{"formula": "SrLaSbS", "sg": "R3m", "xc": "PBEsol", "conventional cell volume (hexagonal axes, Z = 3) [Å³]": 365.6}
{"formula": "In5AlAsP3Sb2", "sg": "Pm", "xc": "r2SCAN", "cell volume V (12 atoms) [Å³]": 338.9, "volume per atom [Å³]": 28.24}
{"formula": "Sb3AsO2S4", "sg": "P-1", "xc": "r²SCAN+D4", "conventional cell volume [Å³]": 444.4, "number of formula units Z": 2, "volume per atom [Å³]": 22.22}
{"formula": "Ni3Al2TiO8", "sg": "Pmc21", "xc": "PBE+U", "unit cell volume [Å³]": 294.8, "number of atoms in the cell": 28}
{"formula": "In3Ga2AlAs6 (indium gallium aluminum arsenide)", "sg": "Cm", "xc": "PBEsol", "cell volume V [Å³]": 609.7, "number of atoms in the cell": 24}
{"formula": "Ba2ScSnO6 (barium scandium tin oxide)", "sg": "Fm-3m", "xc": "r2SCAN", "volume of the unit cell (Z = 4) [Å³]": 575.2}
{"formula": "SrCa2F (strontium calcium fluoride)", "sg": "Fd-3m", "xc": "r²SCAN+rVV10", "unit cell volume [Å³]": 1165, "number of atoms in the cell": 32}
{"formula": "ordered Ge0.875Sn0.125", "sg": "P3m1", "xc": "PET-MAD-S 1.6 (machine-learned potential)", "unit cell volume (16 atoms) [Å³]": 393.1}